DFT results

Within PET-MAD-S 1.6 (machine-learned potential), Sc5InN6 (P4/mmm) is found to have a unit cell volume (12 atoms) of 138.0 Å³.
Ti4CSe (F222) was studied in SCAN, where its conventional cell volume equals 396.0 Å³, its number of atoms in the cell equals 24 and its volume per atom equals 16.50 Å³.
AgRh2MgB (P4/mmm, no. 123) was studied in GGA-PBEsol, where its unit cell volume equals 70.12 Å³ and its number of atoms in the cell equals 5.
CaB2C6 (Fmm2, no. 42) was studied in r²SCAN, where its unit-cell volume equals 410.4 Å³ and its number of formula units Z equals 4.
FeCl3 (Pm-3m) was studied in SevenNet-0 (machine-learned potential), where its unit cell volume equals 102.8 Å³ and its number of atoms in the cell equals 4.
LaCr2Ge2C (P4/mmm) was studied in MACE-MPA-0 (machine-learned potential), where its conventional cell volume (6 atoms) equals 92.77 Å³.
Ge3Sn3Si2 (Cm, no. 8) was studied in GGA-PBE, where its volume of the unit cell (16 atoms) equals 463.0 Å³.
Within r2SCAN+rVV10, MoNbTe4 (P-3m1, no. 164) is found to have a unit cell volume (12 atoms) of 318.6 Å³.